Simulation summary

1. CaMgPt2Al [I-4m2]: SevenNet-0 (machine-learned potential) lowest Γ-point phonon frequency excluding acoustic modes (imaginary reported as negative) 75.88 cm-1
2. cubic BaFeO3 [Pm-3m], -1.2% biaxial strain in the (111) plane: HSE06 hybrid DFT lowest Γ-point phonon frequency excluding acoustic modes (imaginary reported as negative) 156.5 cm-1
3. AgNa2YCl6 [R3], on the lattice of KNa2YCl6: DFT (PBEsol) lowest Γ-point phonon frequency excluding acoustic modes (imaginary reported as negative) 25.15 cm-1, mean electronic dielectric constant ε∞ 2.841, isotropically averaged refractive index n(λ → ∞) 1.686, Δn (ne − no) -0.119
4. TaNb2Co9 [R-3m]: r2SCAN meta-GGA lowest Γ-point phonon frequency excluding acoustic modes (imaginary reported as negative) 114.2 cm-1
5. Ge5Si [#119]: DFT (PBEsol) lowest Γ-point phonon frequency excluding acoustic modes (imaginary reported as negative) 72.25 cm-1, κl,avg (300 K) 37.36 W/mK, κL perpendicular to c at 300 K 40.44 W/mK, average κL at 300 K (isotopically pure) 41.55 W/mK
6. lutetium silver carbide (Lu2AgC) [#166]: DFT (PBEsol) lowest Γ-point phonon frequency excluding acoustic modes (imaginary reported as negative) 77.07 cm-1
7. In2Al3As4Sb [Cm]: DFT (PBEsol) lowest Γ-point phonon frequency excluding acoustic modes (imaginary reported as negative) 48.06 cm-1
8. intermetallic Au3Ag2Sn [#155]: PET-OMat-S (machine-learned potential) lowest Γ-point phonon frequency excluding acoustic modes (imaginary reported as negative) 41.59 cm-1
9. magnesium beryllium telluride (Mg3BeTe4) [#215]: r2SCAN meta-GGA lowest Γ-point phonon frequency excluding acoustic modes (imaginary reported as negative) 60.93 cm-1
10. intermetallic Ti2CuPdAl2 [#12]: SevenNet-0 (machine-learned potential) lowest Γ-point phonon frequency excluding acoustic modes (imaginary reported as negative) 53.28 cm-1
11. ordered In0.125Sc0.125Al0.75N [#156]: DFT (PBEsol) lowest Γ-point phonon frequency excluding acoustic modes (imaginary reported as negative) 54.50 cm-1, mean electronic dielectric constant ε∞ 5.300, κl,avg (300 K) 63.98 W/mK, κL perpendicular to c at 300 K 89.10 W/mK, average κL at 300 K (isotopically pure) 64.10 W/mK, isotropically averaged refractive index n(λ → ∞) 2.302
12. ThTeF2 [#59]: DFT (PBEsol) lowest Γ-point phonon frequency excluding acoustic modes (imaginary reported as negative) 65.41 cm-1